Computed values

Task: estimate the r2SCAN result for K4Cd4W3MoTe8Cl12 (R3).
Answer: calculated bandgap 1.1 eV

Task: estimate the HSE06 result for KTlCO3 (C2/c).
Answer: calculated bandgap 4.5 eV